{"formula": "ordered Ga₀.₅Al₀.₅Sb", "sg": "R3m", "xc": "LDA", "mean atomic volume [A^3/atom]": 28.1}
{"formula": "BGa2AlN4", "sg": "P-42m", "xc": "GGA-PBEsol", "lowest optical phonon frequency at Γ (imaginary shown as negative) [1/cm]": 199.7, "mean clamped-ion dielectric constant": 5.501, "average lattice thermal conductivity at 300 K [W m⁻¹ K⁻¹]": 83.09, "in-plane (⊥ c) lattice thermal conductivity at 300 K [W m⁻¹ K⁻¹]": 88.72, "κL,c(300 K) [W m⁻¹ K⁻¹]": 71.84, "directionally averaged lattice thermal conductivity at 300 K without isotope scattering [W m⁻¹ K⁻¹]": 90.31}
{"formula": "ordered Na₀.₅Li₀.₅F", "sg": "R3̄m", "xc": "TASK", "calculated Eg,dir^TASK − Eg,fund^TASK [eV]": 0.00}
{"formula": "N2IO6Br", "sg": "P1", "xc": "r2SCAN+D4", "calculated energy band gap [eV]": 2.13}